{"formula": "triclinic C18H4Cl4As4S4", "sg": "P-1", "case": "at 0.5 GPa", "xc": "r²SCAN+D3(BJ)", "volume [Å³ per atom]": 15.3}
{"formula": "monoclinic AgCrF7", "sg": "C2/m", "xc": "r²SCAN+U+rVV10", "volume [Å³ per atom]": 14.7}
{"formula": "monoclinic ZrTa2Mo2C5", "sg": "C2/m", "case": "+1% biaxial strain in the (100) plane", "xc": "PET-OMat-S (machine-learned potential)", "volume [Å³ per atom]": 11.5}
{"formula": "monoclinic indium antimonate", "sg": "P2/c", "case": "no spin", "xc": "r2SCAN", "volume [Å³ per atom]": 12.1}
{"formula": "BiGaO3", "sg": "Cm", "case": "+1% biaxial strain in the (001) plane", "xc": "PBEsol", "volume [Å³ per atom]": 13.0}
{"formula": "LaPaC2", "sg": "R-3m", "xc": "r2SCAN", "volume [Å³ per atom]": 18.3}
{"formula": "Ca9Al4", "sg": "I4/m", "xc": "r2SCAN", "volume [Å³ per atom]": 31.5}
{"formula": "rhombohedral Hf2GaN", "sg": "R-3m", "xc": "r2SCAN", "volume [Å³ per atom]": 15.4}